Calculated properties

| crystal | space group | method | remark | result |
|---|---|---|---|---|
| HfSe3 | P21/m | r²SCAN+rVV10 | - | unit-cell volume (Z = 2) 188.9 Å³; volume per atom 23.61 Å³ |
| tetragonal Bi | P4/nmm | r2SCAN meta-GGA | doubtful | cell volume (2 atoms) 68.93 Å³ |